DFT results

Calculations on scheelite strontium tungsten oxide with perturbation theory (r2SCAN+U) yield a high-frequency dielectric constant ε_∞ used in the AMSET calculation of 3.3.

With perturbation theory (r2SCAN), we obtain for ordered Cd0.125Zn0.875Se in F-43m, No. 216 a high-frequency dielectric constant ε_∞ used in the AMSET calculation of 6.4.

With perturbation theory (r2SCAN), we obtain for Te4S in P3221, No. 154 (temperature: 300, bands: hse06, carriers: electrons, doping: 19) a high-frequency dielectric constant ε_∞ used in the AMSET calculation of 19.2.